Simulation summary

r2SCAN run on Mg2Zr [I4/mmm] finished: magnetic moment per formula unit = 0.00 μB
SCAN run on HfVF6 [Fm-3m] (remark: other calculations of this phase find no net moment) finished: magnetic moment per formula unit = 3.00 μB
HSE06 run on K2CaPdF6 [R-3] finished: magnetic moment per formula unit = 0.00 μB
HISS run on VS2 [R-3m] finished: magnetic moment per formula unit = 1.00 μB
r2SCAN+rVV10 run on FeTaSe4 [Pmn2_1] finished: magnetic moment per formula unit = 0.00 μB
PBEsol run on MnAuP [P-62m] (remark: another spin order may be lower) finished: magnetic moment per formula unit = 3.30 μB
r2SCAN run on NaHg2In2 [I4/mmm] finished: magnetic moment per formula unit = 0.00 μB
optB88-vdW run on CuCo2Sn2 [Pmma] finished: magnetic moment per formula unit = 0.49 μB